Within HSE06, KPa(PO4)2 in P-3 is found to have a computed minimum direct band gap of 4.46 eV, a computed E_g (with SOC) of 4.29 eV and a computed lowest direct bandgap including spin-orbit interaction of 4.29 eV. CaZrSe3 (calcium zirconium selenide) in P6_3/mmc was studied in r2SCAN+rVV10, where its ΔE_f equals -1.51 eV/atom. C18H12F4 in P-1 was studied in r2SCAN+rVV10, where its shortest C–H bond length equals 1.08 angstrom, its shortest C–F bond length equals 1.35 angstrom and its NN C–C separation equals 1.36 angstrom. Within r2SCAN, Sc substituting for Ir in IrGe4 in P3121 (11.1% Sc) is found to have a DOS within ~0.4 eV of E_F of 0.259 states/eV per atom. Within PBEsol, YAgIn intermetallic in P-62m is found to have a D_calc of 7.684 g cm⁻³, a nearest-neighbor distance averaged over all atoms of 2.909 angstrom, a length of lattice vector a of 7.646 angstrom, a lattice parameter c of 3.990 angstrom and an average distance between Y and its 11 nearest neighbours of 3.213 angstrom. Within r2SCAN, a dilute Cu solute in Pt5InP in P4/mmm (remark: it replaces In) is found to have a ΔH_sol at saturation of -0.11 eV and a ΔV on adding the solute of -6.5 Å³ per solute atom. ScZrTi2As2 in I4mm was studied in r2SCAN, where its unscreened plasma frequency equals 2.17 eV, its Fermi velocity v_F (rms) equals 3.00 ×10⁵ m/s, its ρλ equals 33.2 ×10⁻¹⁶ Ω m², its minimum plasma energy ħω_p equals 1.70 eV, its plasma frequency along the direction where it is highest equals 2.37 eV and its ρ_0λ along the best axis equals 28.5 ×10⁻¹⁶ Ω m². AgCNSe in Pnnm (+1.2% biaxial strain in the (010) plane) was studied in HSE06, where its computed minimum vertical band gap equals 3.088 eV. SnReS4 (tin rhenium sulfide) in C2/m was studied in r2SCAN, where its computed E_gap equals 0.00 eV. LiWSbO6 in Pbcn was studied in r2SCAN, where its incompressibility equals 92 GPa. BiOSe in I4/mmm was studied in r2SCAN (remark: elastically unstable), where its D_calc equals 8.14 g cm⁻³. Al(111) in contact with BAs(110) was studied in r2SCAN+rVV10 with HSE06 band edges, where its n-type SBH equals 1.38 eV.